{"formula": "Ga0.625Al0.375As–In0.0625Ga0.9375As0.875P0.125 heterointerface, pseudomorphic on AlAs(001)", "xc": "HSE06 + spin-orbit coupling", "electron barrier from the first layer into the second [eV]": -0.307, "hole barrier from the first layer into the second [eV]": -0.182, "calculated first layer's gap [eV]": 1.786, "calculated second layer's gap [eV]": 1.297}
{"formula": "Zn0.875Cd0.125O–ZnO heterointerface, pseudomorphic on GaN(0001)", "xc": "HSE06 + spin-orbit coupling", "electron barrier from the first layer into the second [eV]": 0.313, "calculated first layer's gap [eV]": 2.096, "calculated second layer's gap [eV]": 2.459}
{"formula": "Al0.3125In0.6875P–Al0.125In0.875P heterointerface, pseudomorphic on Al0.125In0.875P(001)", "xc": "HSE06 + spin-orbit coupling", "electron barrier from the first layer into the second [eV]": -0.254, "hole barrier from the first layer into the second [eV]": -0.027, "calculated first layer's gap [eV]": 1.948, "calculated second layer's gap [eV]": 1.667}
{"formula": "GaAs–In0.25Al0.3125Ga0.4375As0.75P0.25 heterointerface, pseudomorphic on GaAs(001)", "xc": "HSE06 + spin-orbit coupling", "electron barrier from the first layer into the second [eV]": 0.189, "hole barrier from the first layer into the second [eV]": 0.202, "calculated first layer's gap [eV]": 1.30, "calculated second layer's gap [eV]": 1.70}